PBEsol gives the (1 1 0) facet of ZnAuLaCa (F-43m) (5.2 Å thin film) a computed energy gap of 0.00 eV.

HSE06 gives cobalt triphosphide skutterudite a c33 of 350 GPa, a c44 of 129 GPa and a c66 of 129 GPa.

r2SCAN predicts that Zn2Co3Mn (Cmmm) has a nearest-neighbour Co–Zn distance of 2.46 Å and a nearest-neighbour Mn–Co distance of 2.49 Å.

r2SCAN predicts that ScHoO2Se (P21/m) has an average Bader volume of Ho of 14.0 Å^3, an average Bader volume of Sc of 9.7 Å^3, an average Bader volume of O of 13.0 Å^3 and an average Bader volume of Se of 35.0 Å^3.